Computed values

Within DFT-PBE, Ta6HfSiC4 (No. 187) is found to have a unit cell volume (Z = 1) of 164.7 Å³ and a volume per atom of 13.72 Å³.
Within DFT (LDA), ScGaN2 (No. 123) is found to have a unit cell volume of 40.82 Å³ and a number of atoms in the cell of 4.
Within DFT-PBEsol, PdNi3Au3In3 (No. 156) is found to have a unit cell volume of 169.0 Å³ and a number of atoms in the cell of 10.
Within vdW-DF-C09, MgLaCo2P2 (No. 164) is found to have a unit cell volume of 92.45 Å³ and a number of atoms in the cell of 6.
Within DFT-r2SCAN, Zr2GaN (No. 166) is found to have a unit cell volume (hexagonal axes, 12 atoms) of 192.7 Å³.
LiLuSeS (No. 1) was studied in r2SCAN+rVV10, where its unit cell volume (Z = 3) equals 245.3 Å³ and its volume per atom equals 20.44 Å³.
Within DFT-r2SCAN, Na2SrGeSb2(PO4)6 (R3) is found to have a unit cell volume (hexagonal axes) of 1383 Å³ and a number of atoms in the cell of 108.
Within DFT-r2SCAN, CrIr (No. 123) (remark: doubtful: a missing or small moment may come from starting with too little spin, or none) is found to have a unit cell volume (2 atoms) of 25.78 Å³.
Within PET-OMAD-S (machine-learned potential), Ga2AlBP4 (Pm) is found to have a unit cell volume of 142.4 Å³ and a number of formula units Z of 1.
Within LAK, MnGeO3 (No. 61) is found to have a unit cell volume of 1006 Å³, a number of atoms in the cell of 80 and a volume per atom of 12.57 Å³.
La3RuSn (No. 221) was studied in DFT-r2SCAN, where its unit cell volume (5 atoms) equals 160.3 Å³.
Within PBE+D3, zincblende InN is found to have a unit cell volume (8 atoms) of 130.0 Å³ and a volume per atom of 16.24 Å³.
Within r2SCAN+D3(BJ), CsBrF2 (No. 166) is found to have a unit cell volume (hexagonal axes, 12 atoms) of 275.6 Å³.
RbYIn2I6 (No. 146) was studied in DFT-r2SCAN, where its unit cell volume (hexagonal axes, 30 atoms) equals 1448 Å³.
Co12CuPd3 (No. 187) was studied in EAM (force field), where its unit cell volume (Z = 1) equals 191.5 Å³.
BaGaF5 (P212121) was studied in r2SCAN+rVV10, where its unit cell volume equals 379.4 Å³ and its number of formula units Z equals 4.
CdSb2 (No. 33) was studied in GAM, where its unit cell volume equals 473.6 Å³ and its number of atoms in the cell equals 12.
Within r2SCAN+D4, monoclinic Ga2O3 is found to have a unit cell volume (Z = 4) of 208.2 Å³ and a volume per atom of 10.41 Å³.
Within r2SCAN+U, Li4MnV3(PO4)4 (No. 6) is found to have a unit cell volume of 294.6 Å³ and a number of atoms in the cell of 28.
AgNbO3 (No. 99) was studied in DFT-PBEsol, where its unit cell volume (5 atoms) equals 61.91 Å³.
CaHgGe (No. 62) was studied in r2SCAN+rVV10, where its unit cell volume (12 atoms) equals 273.5 Å³.
Within DFT-PBE, CdF2 (No. 136) is found to have a unit cell volume (Z = 2) of 96.61 Å³ and a volume per atom of 16.10 Å³.
Ta3Pb (Cmcm) was studied in HISS, where its unit cell volume equals 302.7 Å³, its number of formula units Z equals 4 and its volume per atom equals 18.92 Å³.
Within DFT-r2SCAN, ScPt5P (No. 123) is found to have a unit cell volume (Z = 1) of 108.8 Å³ and a volume per atom of 15.54 Å³.